Computed values

* NaAg2ZnBr6 in #15: r2SCAN+rVV10 ΔE_hull 59 meV/atom, energy of cohesion 2.59 eV per atom, electronic density of states at the Fermi level N(EF) 0.38 per eV per atom, bare electronic specific heat coefficient γ 8.9 mJ/(mol K²), crystal density 4.71 g/cm3
* La3Ga in #11: DFT (r2SCAN) ΔE_hull 55 meV/atom, energy of cohesion 3.98 eV per atom, electronic density of states at the Fermi level N(EF) 0.93 per eV per atom, bare electronic specific heat coefficient γ 8.76 mJ/(mol K²), crystal density 6.57 g/cm3
* Ba3MgZn3 in #63: DFT (r2SCAN) ΔE_hull 38 meV/atom, energy of cohesion 1.89 eV per atom, electronic density of states at the Fermi level N(EF) 0.70 per eV per atom, bare electronic specific heat coefficient γ 11.48 mJ/(mol K²), crystal density 4.51 g/cm3
* BaCu2SbAs in #129: DFT (r2SCAN) ΔE_hull 10 meV/atom, energy of cohesion 3.62 eV per atom, electronic density of states at the Fermi level N(EF) 0.38 per eV per atom, bare electronic specific heat coefficient γ 4.45 mJ/(mol K²), crystal density 7.01 g/cm3, heat of formation with spin-orbit effects included -0.576 eV per atom
* ZrAu6Ga in C2/m: DFT (r2SCAN) ΔE_hull 64 meV/atom, energy of cohesion 3.92 eV per atom, electronic density of states at the Fermi level N(EF) 0.23 per eV per atom, bare electronic specific heat coefficient γ 4.40 mJ/(mol K²), crystal density 15.73 g/cm3, heat of formation with spin-orbit effects included -0.299 eV per atom
* Li2PuPd2P2 in #166: DFT (r2SCAN) ΔE_hull 0.0 meV/atom, energy of cohesion 4.01 eV per atom, electronic density of states at the Fermi level N(EF) 0.61 per eV per atom, bare electronic specific heat coefficient γ 10.01 mJ/(mol K²), crystal density 7.91 g/cm3, heat of formation with spin-orbit effects included -0.957 eV per atom
* Ti2RhAuAl2 in #187: DFT (r2SCAN) ΔE_hull 57 meV/atom, energy of cohesion 4.91 eV per atom, electronic density of states at the Fermi level N(EF) 0.47 per eV per atom, bare electronic specific heat coefficient γ 6.66 mJ/(mol K²), crystal density 7.99 g/cm3, heat of formation with spin-orbit effects included -0.693 eV per atom
* Rh6B3As in #11: DFT (r2SCAN) ΔE_hull 73 meV/atom, energy of cohesion 5.77 eV per atom, electronic density of states at the Fermi level N(EF) 0.45 per eV per atom, bare electronic specific heat coefficient γ 10.6 mJ/(mol K²), crystal density 9.83 g/cm3
* MgRuGa in #38: DFT (r2SCAN) ΔE_hull 52 meV/atom, energy of cohesion 3.86 eV per atom, electronic density of states at the Fermi level N(EF) 0.40 per eV per atom, bare electronic specific heat coefficient γ 2.85 mJ/(mol K²), crystal density 7.19 g/cm3
* CaLa2Al in #123: DFT (r2SCAN) ΔE_hull 93 meV/atom, energy of cohesion 3.54 eV per atom, electronic density of states at the Fermi level N(EF) 0.94 per eV per atom, bare electronic specific heat coefficient γ 8.92 mJ/(mol K²), crystal density 4.08 g/cm3
* V6AuSn in #200: DFT (r2SCAN) ΔE_hull 19 meV/atom, energy of cohesion 4.45 eV per atom, electronic density of states at the Fermi level N(EF) 1.06 per eV per atom, bare electronic specific heat coefficient γ 19.92 mJ/(mol K²), crystal density 8.48 g/cm3, heat of formation with spin-orbit effects included -0.133 eV per atom
* CaMg9Pt2 in #141: DFT (r2SCAN) ΔE_hull 61 meV/atom, energy of cohesion 2.79 eV per atom, electronic density of states at the Fermi level N(EF) 0.56 per eV per atom, bare electronic specific heat coefficient γ 15.8 mJ/(mol K²), crystal density 4.20 g/cm3, heat of formation with spin-orbit effects included -0.374 eV per atom
* MnRu2 in #8: DFT (r2SCAN) ΔE_hull 58 meV/atom, energy of cohesion 5.30 eV per atom, electronic density of states at the Fermi level N(EF) 0.73 per eV per atom, bare electronic specific heat coefficient γ 5.16 mJ/(mol K²), crystal density 10.56 g/cm3
* La2CuAu3Al4 in P-4m2: DFT (r2SCAN) ΔE_hull 3 meV/atom, energy of cohesion 4.38 eV per atom, electronic density of states at the Fermi level N(EF) 0.56 per eV per atom, bare electronic specific heat coefficient γ 13.1 mJ/(mol K²), crystal density 8.49 g/cm3, heat of formation with spin-orbit effects included -0.767 eV per atom
* Sc4InGeN2 in #187: DFT (r2SCAN) ΔE_hull 81 meV/atom, energy of cohesion 5.38 eV per atom, electronic density of states at the Fermi level N(EF) 0.42 per eV per atom, bare electronic specific heat coefficient γ 8.00 mJ/(mol K²), crystal density 5.06 g/cm3
* MgGa5O8 in #216: DFT (r2SCAN) ΔE_hull 117 meV/atom, energy of cohesion 4.84 eV per atom, electronic density of states at the Fermi level N(EF) 0.09 per eV per atom, bare electronic specific heat coefficient γ 2.9 mJ/(mol K²), crystal density 5.58 g/cm3